First-principles data

Formula  Space group  Method  Result
monoclinic Si3O6At  C2/m  DFT (r2SCAN)  conventional cell volume (80 atoms) 1578 Å³
PtAlGe  F-43m  r2SCAN+SOC  unit cell volume 207.2 Å³; number of formula units Z 4
cubic HfCo4Pt  F-43m  SevenNet-l3i5 (machine-learned potential)  cell volume (Z = 4) 310.9 Å³
trigonal MoVC2  P-3m1  DFT (r2SCAN)  cell volume (Z = 1) 39.60 Å³; volume per atom 9.900 Å³